Calculated properties

| Crystal | Symmetry | Method | Result |
|---|---|---|---|
| orthorhombic Mn2La3N5 | Immm | DFT-r2SCAN | cell volume (Z = 2) 292.0 Å³ |
| half-Heusler niobium iron antimonide | - | DFT-PBEsol | cell volume (Z = 4) 204.2 Å³ |
| monoclinic Au3AgO6 | Pc | r²SCAN+rVV10 | cell volume (20 atoms) 256.4 Å³; volume per atom 12.82 Å³ |
| monoclinic GaSeO4F | C2/c | DFT-HSE06 | cell volume (28 atoms) 360.9 Å³ |
| cubic In3AlN4 | P-43m | DFT-PBEsol | cell volume (8 atoms) 112.6 Å³; volume per atom 14.07 Å³ |
| SrAc2S2H4 | I4/mmm | DFT-PBEsol | cell volume 330.6 Å³; number of formula units Z 2 |
| monoclinic InWOBr4 | C2/m | DFT (LDA) | cell volume (14 atoms) 323.1 Å³ |
| hexagonal GaPt2Mg4Ge | P-6m2 | DFT (LDA) | cell volume 136.6 Å³; number of atoms in the cell 8 |
| cubic MoGe | P2_13 | DFT-r2SCAN | cell volume 122.8 Å³; number of formula units Z 4 |
| tetragonal PdNbGe | P4/nmm | DFT-PBEsol | cell volume 97.98 Å³; number of formula units Z 2 |
| Cr2CoC | Pnma | DFT-r2SCAN | cell volume (16 atoms) 160.0 Å³; volume per atom 10.00 Å³ |
| monoclinic SnSi8C | Cm | DFT-PBEsol | cell volume (20 atoms) 377.5 Å³ |
| rhombohedral NbTi3C2N2 | R-3m | PET-MAD-S 1.6 (machine-learned potential) | cell volume (hexagonal axes) 244.2 Å³; number of atoms in the cell 24 |
| monoclinic zirconium(IV) nitride (Zr3N4) | P2_1/m | DFT-PBEsol | cell volume (Z = 2) 173.5 Å³ |
| tetragonal PdNbTa | P4/nmm | MACE-MPA-0 (machine-learned potential) | cell volume (Z = 2) 102.3 Å³ |
| tetragonal NiBaS2 | P4/nmm | r²SCAN+rVV10 | cell volume (Z = 2) 175.1 Å³; volume per atom 21.89 Å³ |